DFT results

We ran r2SCAN on Ta₄MnSi₃ (tantalum manganese silicide) in I4/mcm and found that its Mn spin moment magnitude (with SOC) is 2.91 μ_B. We ran r²SCAN+U on BiFe(SeO3)3 in P212121 and found that its Fe spin moment magnitude (with SOC) is 4.01 μ_B. When VSbSe₄ in C2/m is calculated with r²SCAN+rVV10, the V spin moment magnitude (with SOC) is 1.53 μ_B. When the Fe-Rh-Ir compound Fe₃Rh₄Ir₂ in C2/m is calculated with r2SCAN, the Fe spin moment magnitude (with SOC) is 3.19 μ_B. We ran r²SCAN+U on TlIn₂PuCl₆ (thallium indium plutonium chloride) in P2₁/c and found that its Pu spin moment magnitude (with SOC) is 4.55 μ_B and its total spin moment (SOC included) is 4.85 μB per formula unit. When the Hf-Fe-Al compound HfFeAl₅ in P4/mmm is calculated with r2SCAN, the Fe spin moment magnitude (with SOC) is 1.28 μ_B. We ran r²SCAN+rVV10 on Cs2CuHgBr6 in I4/mmm and found that its Cu spin moment magnitude (with SOC) is 0.43 μ_B. We ran r²SCAN+rVV10 on V₄SbTe₈ in F-43m and found that its V spin moment magnitude (with SOC) is 2.06 μ_B, its Te spin moment magnitude (with SOC) is 0.13 μ_B and its total spin moment (SOC included) is 8.08 μB per formula unit. We ran r2SCAN on the Fe-Co-Ir-Zn compound FeCoIrZn in F-43m and found that its Fe spin moment magnitude (with SOC) is 3.10 μ_B, its Co spin moment magnitude (with SOC) is 1.74 μ_B, its Ir spin moment magnitude (with SOC) is 0.40 μ_B and its total spin moment (SOC included) is 4.89 μB per formula unit. When monoclinic double perovskite Sr₂CoWO₆ is calculated with r²SCAN+U, the Co spin moment magnitude (with SOC) is 2.62 μ_B. We ran r²SCAN+U on SrAg₂NpCl₈ (strontium silver neptunium chloride) in P-1 and found that its Np spin moment magnitude (with SOC) is 2.74 μ_B and its total spin moment (SOC included) is 2.88 μB per formula unit. We ran r²SCAN+rVV10 on RaUAs₂ (radium uranium arsenide) in R-3m and found that its U spin moment magnitude (with SOC) is 1.93 μ_B and its total spin moment (SOC included) is 1.89 μB per formula unit. When the Cr-Ir compound CrIr₃ in P6₃/mmc is calculated with r2SCAN, the Cr spin moment magnitude (with SOC) is 1.96 μ_B, the Ir spin moment magnitude (with SOC) is 0.32 μ_B and the total spin moment (SOC included) is 0.98 μB per formula unit. We ran r²SCAN+U on MnSb₃(PO₄)₆ in P1 and found that its Mn spin moment magnitude (with SOC) is 3.37 μ_B and its total spin moment (SOC included) is 4.00 μB per formula unit. We ran r2SCAN on PtRuO₄ (platinum ruthenium oxide) in P2₁/c and found that its Ru spin moment magnitude (with SOC) is 0.90 μ_B. We ran r²SCAN+rVV10 on GdLuSb₂ (gadolinium lutetium antimonide) in R-3m and found that its Gd spin moment magnitude (with SOC) is 7.04 μ_B. We ran r2SCAN on the Zr-Ta-Fe-Al compound Zr₂TaFe₈Al in R3m and found that its Zr spin moment magnitude (with SOC) is 0.56 μ_B, its Ta spin moment magnitude (with SOC) is 0.71 μ_B and its total spin moment (SOC included) is 15.25 μB per formula unit. When Tl2UCl6 in P21/c is calculated with r²SCAN+U, the U spin moment magnitude (with SOC) is 1.77 μ_B and the total spin moment (SOC included) is 1.90 μB per formula unit. When the Ti-Ta-Nb compound Ti₅TaNb₆ in Cmmm is calculated with r2SCAN, the Ti spin moment magnitude (with SOC) is 0.89 μ_B and the Ta spin moment magnitude (with SOC) is 0.23 μ_B. We ran r2SCAN on pyrochlore In₂Ir₂O₇ and found that its Ir spin moment magnitude (with SOC) is 0.40 μ_B and its total spin moment (SOC included) is 1.68 μB per formula unit. We ran r2SCAN on FeIr5 in P2/m and found that its Fe spin moment magnitude (with SOC) is 3.22 μ_B. We ran r2SCAN on CrAu2 in C2/m and found that its Cr spin moment magnitude (with SOC) is 3.68 μ_B. When La₂ScSnO (lanthanum scandium tin oxide) in P4/mmm is calculated with r2SCAN, the Sc spin moment magnitude (with SOC) is 0.16 μ_B. We ran r²SCAN+U on CsUO₃ (cesium uranium oxide) in Pm-3m and found that its U spin moment magnitude (with SOC) is 0.89 μ_B. When HfTiCo₂Ir₂Ga₂ in P-4m2 is calculated with r2SCAN, the Co spin moment magnitude (with SOC) is 1.47 μ_B. We ran r²SCAN+U+rVV10 on Tl3InV2Cl9 in C2/m and found that its V spin moment magnitude (with SOC) is 2.10 μ_B. We ran r2SCAN on the Mn-Pd-Pt compound MnPd₁₄Pt in Amm2 and found that its Mn spin moment magnitude (with SOC) is 4.21 μ_B, its Pd spin moment magnitude (with SOC) is 0.36 μ_B, its Pt spin moment magnitude (with SOC) is 0.40 μ_B and its total spin moment (SOC included) is 9.43 μB per formula unit. When BaCeAuTeSe₂ in Cmcm is calculated with r²SCAN+rVV10, the Ce spin moment magnitude (with SOC) is 1.01 μ_B and the total spin moment (SOC included) is 0.99 μB per formula unit. We ran r2SCAN on Sr₂Cu₂NpS₅ (strontium copper neptunium sulfide) in C2/m and found that its Np spin moment magnitude (with SOC) is 2.83 μ_B. We ran r2SCAN on the Ta-Mn-Pd compound TaMn₂Pd₉ in P4/mmm and found that its Mn spin moment magnitude (with SOC) is 4.21 μ_B. When CeSiI in P-3m1 is calculated with r²SCAN+rVV10, the Ce spin moment magnitude (with SOC) is 0.94 μ_B. We ran r²SCAN+U on BiNi₂FeO₆ (bismuth nickel iron oxide) in R3 and found that its Ni spin moment magnitude (with SOC) is 1.66 μ_B, its Fe spin moment magnitude (with SOC) is 3.96 μ_B and its total spin moment (SOC included) is 5.00 μB per formula unit.